First-principles data

r2SCAN predicts that Co3RhSi2 (P21/m) has a net moment m per formula unit of 2.81 μ_B.

r2SCAN gives Ba2RhH6 (Fm-3m) a net magnetic moment of 0.00 μB per formula unit.

rev-vdW-DF2+SOC gives Pt$_2$S$_6$V (P-3m1) (remark: another spin order may be lower) a magnetic moment per formula unit of 1.11 μB.

r2SCAN predicts that Al$_6$Fe$_4$Mn$_2$Zr (Immm) has a net magnetic moment of 12.84 μB/formula unit.

r2SCAN predicts that potassium hexafluorovanadate(V) (R-3m) has a total spin moment per formula unit of 0.00 μB.

r²SCAN+U gives LiMnO$_5$Pa (C2/c) a net moment m per formula unit of 3.00 μ_B.

r²SCAN+rVV10 gives ScTi2N2 (Immm) a magnetic moment of 0.00 μB/formula unit.

r²SCAN+D4 gives O$_{14}$V$_2$W$_3$ (Pmmn) a net moment of 0.00 μB/formula unit.

r²SCAN+U gives CoFe$_3$O$_{16}$P$_4$ (Pm) a net magnetic moment of 1.00 μB/formula unit.

PBE predicts that Br$_2$Cl$_4$Cs$_2$Pt (I4/mmm) has a magnetic moment of 0.00 μB per formula unit.

r²SCAN+rVV10 predicts that ILaNi (P6$_3$/mmc) (remark: the magnetic order is undecided) has a net magnetic moment of 0.16 μB per formula unit.

r2SCAN gives Ag$_5$F$_8$Sr (I-4m2) a total spin moment per formula unit of 0.00 μB.

r²SCAN+rVV10 predicts that Fe4OS3 (P4mm) has a magnetic moment of 0.00 μB per formula unit.

r2SCAN gives Li6Ca2MgO6 (R-3) a total moment μ$_{tot}$ of 0.00 μB per formula unit.

PBEsol gives Ag$_3$Fe (Pm-3m) (remark: not the ground state) a total spin moment of 2.95 μB/formula unit.

r2SCAN gives Ir$_3$Mo (P6$_3$/mmc) a total magnetic moment of 0.00 μB/formula unit.

PBE+U predicts that CsMnPO4 (Pnma) has a net moment of 0.00 μB/formula unit.

r²SCAN+rVV10 predicts that Mn3FeS6 (P1) has a total magnetic moment of 0.00 μB/formula unit.

r²SCAN+U predicts that Li3CuF6 (R-3) (remark: the magnetic order is undecided) has a total spin moment of 0.00 μB/formula unit.

HSE06 gives BBe$_2$CuS$_4$ (I-42m) a net magnetic moment of 0.00 μB/formula unit.

HSE06 predicts that Ge$_2$O$_6$Si (P4$_2$/mnm) has a magnetic moment of 0.00 μB per formula unit.

HSE06 predicts that MoO$_6$V$_3$ (R3) has a total moment μ$_{tot}$ of 0.00 μB per formula unit.

r²SCAN+rVV10 gives Rb2AgVSe4 (Fddd) a total spin moment of 0.00 μB/formula unit.

r2SCAN gives CrRh$_5$Zn$_4$ (P4/mmm) a total spin moment of 0.00 μB/formula unit.

r²SCAN+SOC gives La$_2$MnO$_2$ (I4/mmm) (remark: not the ground state) a total moment μ$_{tot}$ of 4.81 μB per formula unit.

GAM gives C$_4$MoSi$_3$ (Fmm2) (remark: another spin order may be lower) a magnetic moment of 1.99 μB/formula unit.

r2SCAN gives MgCrTe2 (P-3m1) a net moment per formula unit of 4.0 μB.

PBE predicts that Mn$_2$Nb$_4$Si$_5$ (Ibam) has a net moment per formula unit of 0.00 μB.

r2SCAN predicts that Cu$_3$F$_{12}$KLi$_4$ (Im-3) has a magnetic moment of 2.0 μB/formula unit.

r2SCAN predicts that Ti5ON3 (R3m) has a magnetic moment per formula unit of 0.00 μB.

PBE gives Ta8Al (I4/mmm) a net magnetic moment of 0.00 μB per formula unit.

r²SCAN+U predicts that MnAm(SeO3)2Cl (P-1) has a magnetic moment of 11.0 μB/formula unit.